Computed values

Q: What does r2SCAN give for Cs4Pb3F10 (I4/mmm)?
A: The volume is 23.5 Å³/atom.

Task: estimate the r2SCAN+rVV10 result for the (11-20) surface plane of AgPd2Mg7 (P3m1) (9.2 Å slab) (remark: doubtful).
Answer: density of states within about 0.2 eV of the Fermi level 0.408 states/eV per atom

Q: What does r2SCAN give for SrCu3Zr4O12 (Im-3) (remark: without LO-TO splitting)?
A: The highest zone-center phonon is 703 cm-1.

Q: What does r2SCAN give for Au2La6CN (P21/c)?
A: The nearest neighbours (La–N) is 2.60 Å, the nearest neighbours (La–C) is 2.62 Å and the nearest neighbours (La–Au) is 3.09 Å.

Task: estimate the r2SCAN with spin–orbit coupling result for negative charge carriers (e⁻) in Ruddlesden-Popper TiSr2O4 (I4/mmm).
Answer: Seebeck coefficient at 300 K (doping 1e+18 per cm³) -544 μV/K, Seebeck coefficient at 300 K (doping 1e+19 per cm³) -346 μV/K, Seebeck coefficient at 300 K (doping 1e+20 per cm³) -150 μV/K and Seebeck coefficient at 300 K (doping 1e+21 per cm³) -21 μV/K

Task: estimate the r2SCAN result for ordered BeMgSe0.5Te1.5 (P-4m2) (in the Be2Mg2STe3 lattice).
Answer: lowest optical phonon at the zone centre (negative if imaginary) 34.62 cm⁻¹

Q: What does r2SCAN give for PuBaRb2O5 (Immm)?
A: The electron density of states mass is 9.4 m_e, the effective density of conduction states at 300 K is 7.2e+20 per cm³, the distance to the next conduction band of its spin is 0.09 eV, the hole mass is 13 m_e, the hole density of states mass is 11 m_e and the effective density of valence states at 300 K is 9.6e+20 per cm³.

Task: estimate the r2SCAN+rVV10 result for C13H15Cl2NO (P21).
Answer: electron mass (along b) 5.3 m_e, electron mass (at 3° from the normal to the bc plane) 13 m_e and electron mass (at 3° from c) 40 m_e